Calculated properties

Calculations on a tellurium-on-zinc antisite defect (Te_{Zn}) in CdZn2Te3 [No. 9] (site at 0.0 0.42 0.0, multiplicity 4, Wyckoff letter a) with r2SCAN+rVV10 with HSE06 band edges yield a unpaired electrons (charge +2) of 0.00, a unpaired electrons (charge +1) of 1, a unpaired electrons (charge 0) of 0.00, a unpaired electrons (charge -1) of 1 and a unpaired electrons (charge -2) of 0.00. Calculations on a titanium dopant on a tantalum site (Ti_{Ta}) in BiTaO4 (bismuth tantalate) [No. 52] with r2SCAN with HSE06 band edges (remark: further charges may be stable) yield a unpaired electrons (charge +2) of 1 and a unpaired electrons (charge -1) of 0.00. With r2SCAN with HSE06 band edges, we obtain for Ge vacancy in SrGeTeO6 [P312] a unpaired electrons (charge +2) of 0.00, a unpaired electrons (charge +1) of 1, a unpaired electrons (charge 0) of 0.00, a unpaired electrons (charge -1) of 1, a unpaired electrons (charge -2) of 0.00 and a unpaired electrons (charge -3) of 1. With r2SCAN+rVV10 with HSE06 band edges, we obtain for W on Ta's site in Ta2PdS6 [C2/m] a unpaired electrons (charge +1) of 0.00 and a unpaired electrons (charge 0) of 1. Calculations on interstitial Sn in Sr2Sn [Pnma] with r2SCAN with HSE06 band edges yield a unpaired electrons (charge +1) of 1, a unpaired electrons (charge -1) of 1 and a unpaired electrons (charge -2) of 0.00. Calculations on a silicon dopant on an aluminum site (Si_{Al}) in ordered In0.5Al0.5P [No. 115] with r2SCAN with HSE06 band edges (remark: further charges may be stable) yield a unpaired electrons (charge +1) of 0.00 and a unpaired electrons (charge 0) of 1. With r2SCAN with HSE06 band edges, we obtain for an iron atom occupying a cerium lattice site in ceria (cerium(IV) oxide) [#225] (remark: further charges may be stable) a unpaired electrons (charge +4) of 0.00, a unpaired electrons (charge +3) of 1, a unpaired electrons (charge +1) of 3, a unpaired electrons (charge 0) of 4, a unpaired electrons (charge -1) of 5 and a unpaired electrons (charge -2) of 4. With r2SCAN with HSE06 band edges, we obtain for a nitrogen dopant on a selenium site (N_{Se}) in Cu2CdSnSe2S2 [No. 42] a unpaired electrons (charge 0) of 1 and a unpaired electrons (charge -1) of 0.00. With r2SCAN with HSE06 band edges, we obtain for a nitrogen dopant on an oxygen site (N_{O}) in low-temperature La2WO6 (site at 0.0 0.29 0.82, multiplicity 4, Wyckoff letter a) a unpaired electrons (charge +3) of 0.00, a unpaired electrons (charge +2) of 1, a unpaired electrons (charge +1) of 0.00 and a unpaired electrons (charge -1) of 0.00. With r2SCAN with HSE06 band edges, we obtain for the molybdenum vacancy (V_{Mo}) in MoN2 (molybdenum dinitride) [No. 194] (remark: further charges may be stable) a unpaired electrons (charge 0) of 0.00, a unpaired electrons (charge -1) of 1, a unpaired electrons (charge -3) of 1 and a unpaired electrons (charge -4) of 0.00. With r2SCAN with HSE06 band edges, we obtain for an aluminum dopant on a silicon site (Al_{Si}) in Sr3Ga3SbSi2O14 [No. 150] a unpaired electrons (charge +1) of 0.00, a unpaired electrons (charge 0) of 1 and a unpaired electrons (charge -1) of 0.00. Calculations on Ga on Ca's site in Ca5Ga6O14 [Cmc21] (site 8b at 0.16 0.4 0.5) with r2SCAN with HSE06 band edges yield a unpaired electrons (charge +1) of 0.00, a unpaired electrons (charge 0) of 1 and a unpaired electrons (charge -1) of 0.00. With r2SCAN with HSE06 band edges, we obtain for a nitrogen dopant on an oxygen site (N_{O}) in orthorhombic PZO (4f position, fractional coordinates 0, 0.5, 0.27) a unpaired electrons (charge +2) of 1, a unpaired electrons (charge +1) of 0.00 and a unpaired electrons (charge -1) of 0.00. With r2SCAN with HSE06 band edges, we obtain for a titanium dopant on an aluminum site (Ti_{Al}) in AlN (aluminum nitride) [No. 136] a unpaired electrons (charge +1) of 0.00, a unpaired electrons (charge 0) of 1 and a unpaired electrons (charge -1) of 2. With r2SCAN with HSE06 band edges, we obtain for the aluminum vacancy (V_{Al}) in Ag2Al2TeS3 [No. 5] a unpaired electrons (charge +3) of 0.00, a unpaired electrons (charge +2) of 1, a unpaired electrons (charge +1) of 0.00, a unpaired electrons (charge 0) of 1, a unpaired electrons (charge -1) of 2 and a unpaired electrons (charge -2) of 1. Calculations on Al on N's site in Li3AlN2 [Ia-3] (site 24d at 0.22 0 0.25) with r2SCAN with HSE06 band edges (remark: further charges may be stable) yield a unpaired electrons (charge +4) of 0.00, a unpaired electrons (charge +3) of 1, a unpaired electrons (charge 0) of 2 and a unpaired electrons (charge -1) of 1.